Simulation summary

Al₄Ge₂La₃ [C2/m, #12] by r2SCAN+SOC -> formation energy -0.7 eV/atom
BaF₈Sn₂V [P-1, #2] by r2SCAN+U -> electron effective mass 0.79 m_e
MoZnSn4 [I4/mcm] by DFT-r2SCAN (remark: metallic, and in good metals electrons carry most of the heat) -> bulk over shear modulus 2.39, longitudinal sound speed 4.02 km/s, transverse sound speed 2.09 km/s, mean sound speed 2.34 km/s, Debye temperature 248 K, minimum lattice thermal conductivity 0.58 W/(m K)
Al₃Sr₂Zn [Cm, #8] by DFT-PBEsol (remark: without LO-TO splitting) -> highest zone-center phonon 298 cm-1
BaLa2N6 [I4/mmm] by DFT-r2SCAN -> largest atomic moment 0.23 μB, magnetisation 0.01 T, size of the spin polarisation at Fermi level 40 %
GaTe [R-3m] by r2SCAN+rVV10 -> electron density of states mass 0.56 m_e, effective density of conduction states at 300 K 1.1e+19 per cm³, distance to the next conduction band 1.32 eV, hole mass 0.26 m_e, hole density of states mass 0.40 m_e, effective density of valence states at 300 K 6.3e+18 per cm³ [experimental value: GaTe (monoclinic, C2/m): hole mass 1.34 m_e]
CsO₅Sr₂Ta [Immm, #71] by DFT-r2SCAN -> mean Bader basin volume (Cs) 30.6 Å³, mean Bader basin volume (Sr) 17.0 Å³, mean Bader basin volume (Ta) 9.0 Å³, mean Bader basin volume (O) 15.0 Å³
GeInSb [P2₁3, #198] by DFT-PBEsol -> lowest optical phonon at the zone centre (negative if imaginary) -30.46 cm⁻¹
Ba₃N₆Si₂Sr₂ [C2/c, #15] by DFT-r2SCAN -> electronic permittivity 5.47, ionic permittivity 13.4, refractive index 2.34, birefringence 0.040, reflectance below the gap 0.161, electronic polarisability 33.8 Å³ per formula unit
RuB [Immm] by DFT-r2SCAN -> states at the Fermi level per eV per atom of its element (Ru 4d) 0.50, states at the Fermi level per eV per atom of its element (B 2p) 0.049
Pd3Pt3B2 [Cmcm] by DFT-r2SCAN -> unscreened plasma energy of free electrons 5.14 eV, least unscreened plasma energy over polarisations 4.39 eV, lowest plasmon 22.48 eV, plasmonic quality −ε1/ε2 at 633 nm 0.21, sunlight absorbed by an opaque piece 38 %, daylight through a 10 nm film 27 %
BaPb₂Sr₃ [Pmc2₁, #26] by DFT-r2SCAN -> electrons per atom (filled shells, Ba 5p) 6.0, band centre from the valence band top (filled shells, Ba 5p) -14.11 eV, electrons per atom (filled shells, Pb 6s) 1.8, band centre from the valence band top (filled shells, Pb 6s) -7.78 eV, electrons per atom (filled shells, Pb 6p) 4.4, band centre from the valence band top (filled shells, Pb 6p) -0.89 eV
Y2MnPt9 [P4/mmm] by DFT-r2SCAN -> mean Bader charge (Y) 1.80 e, mean Bader charge (Mn) 1.13 e, mean Bader charge (Pt) -0.52 e
pyrite-type PdSb₂, CB electrons by HSE06+SOC -> Seebeck coefficient at 600 K (doping 1e+18 per cm³) 30 μV/K, Seebeck coefficient at 600 K (doping 1e+19 per cm³) 30 μV/K, Seebeck coefficient at 600 K (doping 1e+20 per cm³) 30 μV/K, Seebeck coefficient at 600 K (doping 1e+21 per cm³) 9 μV/K
cubic Ac(111) on an InSe(0001) (P6₃/mmc) substrate by r2SCAN+rVV10 with HSE06 band edges (remark: this method failed a lab check: a barrier's change between two metals on one substrate) -> electron barrier 0.652 eV, hole barrier 0.469 eV
IrBiSb [P21/c] by rev-vdW-DF2 (remark: doubtful: it includes the strain energy of another functional's geometry) -> formation energy -0.1 eV/atom